Calculations on Zn2Ni6Zr3 (#229) with r²SCAN yield a Zr 4d orbital occupancy per atom of 3.2, a mean energy of the filled zirconium 4d states measured from the Fermi level of -2.37 eV, a Ni 3d orbital occupancy per atom of 8.9, a mean energy of the filled nickel 3d states measured from the Fermi level of -2.24 eV, a Zn 3d orbital occupancy per atom of 9.9 and a mean energy of the filled zinc 3d states measured from the Fermi level of -7.43 eV.